First-principles data

formula  space group  case  method  remark  result  experimental value
Cl6 Li2 Se1  R-3, No. 148  -  r²SCAN+rVV10  -  dNN(Se–Cl) 2.42 Å; dNN(Li–Cl) 2.53 Å  -
Fe1 Ga1 Pt1  P6_3/mmc, No. 194  elements: metals  DFT (r2SCAN)  -  lowest formation energy of an AB + BA antisite defect pair 0.62 eV  -
Cl12 La7 Ru1  R-3, No. 148  -  r²SCAN+rVV10 shifted to the HSE06 gap  -  calculated onset–gap separation (E_onset − E_gap) 0.02 eV; absorption threshold for vertical transitions at α = 10 μm⁻¹ 0.56 eV; α_direct at λ = 589 nm 12 per μm; limiting efficiency of a 0.5-micrometre-thick solar cell based on the direct absorption spectrum 9.0 %  -
Ag1 Bi2 S5 Sn1  Cmc2_1, No. 36  -  r²SCAN+rVV10  -  plasma energy 1.81 eV; rms Fermi velocity ⟨v_F²⟩^(1/2) 3.38 ×10⁵ m/s; interconnect figure of merit ρλ 52.6 ×10⁻¹⁶ Ω m²; smallest principal plasma frequency 0.98 eV; largest principal plasma frequency 2.29 eV; resistivity–mean free path product along the best axis 30.9 ×10⁻¹⁶ Ω m²  -
Hf1 In2 Ti1  P4/mmm, No. 123  -  DFT (r2SCAN)  -  C11 156 GPa; C12 75.7 GPa; C13 69.0 GPa; C33 169 GPa; C44 81.3 GPa; C66 68.7 GPa  -
V2W  C2/m  -  HSE12s  -  near-Fermi-level density of states (DOS, window half-width ≈ 0.4 eV) 0.857 states/eV per atom  -
Mg2 O4 Si1  Fd-3m, No. 227  Al_Mg  r²SCAN with HSE06 band edges  further charges may be stable  full width at half maximum of the emission band at 300 K for hole capture at charge 0 1.08 eV  -
24R-SiC  R3m  Al on C's site, site 3a at 0 0 0.24  r²SCAN with HSE06 band edges  further charges may be stable  (0/-) defect level above the top of the valence band 2.25 eV; (0/-) defect level below the bottom of the conduction band 0.36 eV  SiC (6H, P63mc): defect level above the valence band = 0.28 eV (for Al, acceptor, one of three split levels, electroluminescence); SiC (phase not stated): defect level above the valence band = 201 meV (for Al, acceptor, cubic site)
F4 Fe1 Na1  P2_1/c, No. 14  -  r²SCAN+U  -  mean atoms-in-molecules (AIM) basin volume for Na 8.6 Å³; mean atoms-in-molecules (AIM) basin volume for Fe 7.2 Å³; mean atoms-in-molecules (AIM) basin volume for F 15.2 Å³  -
Mo1 O6 Ta1 V2  R3, No. 146  P = 7.5 GPa  hybrid DFT (HSE06)  doubtful  maximum local spin moment 2.476 μB  -
Mn1 S3 Y1  Pnma, No. 62  -  DFT (r2SCAN)  elastically unstable  D_calc 4.29 g/cm3  -
Sn5Te6  R-3m  -  r²SCAN+rVV10  -  incompressibility 37 GPa  -